DFT results

Q: What does r²SCAN+U give for γ-F₆Na₂U?
A: The elastic modulus c44 is 12.3 GPa, the elastic modulus c55 is 36.1 GPa and the elastic modulus c66 is 14.9 GPa.

Q: What does r²SCAN give for AuScY [Pnma]?
A: The elastic modulus c11 is 115 GPa, the elastic modulus c12 is 54.8 GPa, the elastic modulus c13 is 66.1 GPa, the elastic modulus c22 is 128 GPa, the elastic modulus c23 is 59.8 GPa and the elastic modulus c33 is 131 GPa.

Q: What does r²SCAN give for BiO₇Y₃ [P1̄]?
A: The elastic modulus c24 is 3.2 GPa, the elastic modulus c25 is 2.6 GPa, the elastic modulus c26 is 9.4 GPa, the elastic modulus c34 is 7.2 GPa, the elastic modulus c35 is -13.4 GPa and the elastic modulus c36 is 8.5 GPa.

Task: estimate the r²SCAN+rVV10 result for C₉H₂₀LiN₃O₂S [P1̄].
Answer: elastic modulus c44 4.7 GPa, elastic modulus c55 5.1 GPa, elastic modulus c66 7.2 GPa, elastic modulus c14 -0.9 GPa, elastic modulus c15 0.3 GPa and elastic modulus c16 -1.2 GPa